Formula	Symmetry	System	Functional	Result
TbAlSi2O7	P21/c	face: (0 1 1)	a learned potential, on slabs that it relaxed and DFT didn't	weighted surface energy ⟨γ⟩ from the Wulff construction (slabs optimised with an ML potential, not with DFT) 1.44 J/m²; area fraction of the dominant facet family in the Wulff shape (MLIP-relaxed slabs, no DFT relaxation) 25 %; flatness of the Wulff polyhedron based on surface slabs relaxed only with a machine-learned force field 1.18; elongation of the equilibrium crystal shape from slabs relaxed with a machine-learned potential rather than DFT 1.379; Wulff particle sphericity Ψ (surface slabs relaxed by a machine-learning force field, not DFT) 0.92; {011} contribution to the surface area of the equilibrium crystal shape (ECS), from slabs optimized with an ML potential rather than DFT 4 %
AlV2O4	Fd-3m	-	a learned potential, on slabs that it relaxed and DFT didn't	weighted surface energy ⟨γ⟩ from the Wulff construction (slabs optimised with an ML potential, not with DFT) 2.07 J/m²; area fraction of the dominant facet family in the Wulff shape (MLIP-relaxed slabs, no DFT relaxation) 78 %; flatness of the Wulff polyhedron based on surface slabs relaxed only with a machine-learned force field 1; elongation of the equilibrium crystal shape from slabs relaxed with a machine-learned potential rather than DFT 1; Wulff particle sphericity Ψ (surface slabs relaxed by a machine-learning force field, not DFT) 0.96
K3Y2Zr4Co4Bi5Se2	R3m	-	a learned potential, on slabs that it relaxed and DFT didn't	weighted surface energy ⟨γ⟩ from the Wulff construction (slabs optimised with an ML potential, not with DFT) 0.42 J/m²; area fraction of the dominant facet family in the Wulff shape (MLIP-relaxed slabs, no DFT relaxation) 73 %; flatness of the Wulff polyhedron based on surface slabs relaxed only with a machine-learned force field 4.97; elongation of the equilibrium crystal shape from slabs relaxed with a machine-learned potential rather than DFT 1; Wulff particle sphericity Ψ (surface slabs relaxed by a machine-learning force field, not DFT) 0.61
Ca3Ho3MnBi2	P-62m	face: (0 0 1)	a learned potential, on slabs that it relaxed and DFT didn't	weighted surface energy ⟨γ⟩ from the Wulff construction (slabs optimised with an ML potential, not with DFT) 0.82 J/m²; area fraction of the dominant facet family in the Wulff shape (MLIP-relaxed slabs, no DFT relaxation) 38 %; flatness of the Wulff polyhedron based on surface slabs relaxed only with a machine-learned force field 1; elongation of the equilibrium crystal shape from slabs relaxed with a machine-learned potential rather than DFT 1.15; Wulff particle sphericity Ψ (surface slabs relaxed by a machine-learning force field, not DFT) 0.95; {001} contribution to the surface area of the equilibrium crystal shape (ECS), from slabs optimized with an ML potential rather than DFT 7 %